DFT results

[HSE03] VAsBr in #65: total magnetic moment per formula unit = 0.3 μB
[r²SCAN+rVV10] SrAu2O4 in #88: total magnetic moment per formula unit = 0.00 μB
[PBEsol] D022 titanium trialuminide: total magnetic moment per formula unit = 0.00 μB
[HLE17] ErOF in P4/nmm (remark: other calculations of this phase find no net moment): total magnetic moment per formula unit = 3.0 μB
[vdW-DF-cx] Pd3S4 in #166: total magnetic moment per formula unit = 0.00 μB
[r²SCAN+U] Rb3Cu2InF9 in #12: total magnetic moment per formula unit = 1.00 μB
[r2SCAN] Mn2FeGeO7(OH) in #6: total magnetic moment per formula unit = 0.00 μB
[BEEF-vdW] Co6VSi4 in #187 (remark: another spin order may be lower): total magnetic moment per formula unit = 2.51 μB
[rSCAN] Lu2Os2O7 pyrochlore (remark: doubtful: the run may have ended in a false, metastable or unconverged electronic or spin state): total magnetic moment per formula unit = 0.38 μB
[r2SCAN] Mn2CoGa in Imm2: total magnetic moment per formula unit = 0.00 μB
[r²SCAN+rVV10] Pd2AuTe3Se3 in R3: total magnetic moment per formula unit = 0.00 μB
[r2SCAN] Na2SnTeO6 in #182: total magnetic moment per formula unit = 0.00 μB
[PBE] CoPtPdNi in P4mm (remark: another spin order may be lower): total magnetic moment per formula unit = 3.25 μB
[rev-vdW-DF2] AgAuBr4 in C2/c: total magnetic moment per formula unit = 0.00 μB
[rVV10] MnPtSe4 in #12 (remark: not the ground state): total magnetic moment per formula unit = 2.78 μB
[r²SCAN+U] Ba16LaCu7TaTe7O48 in #123: total magnetic moment per formula unit = 0.00 μB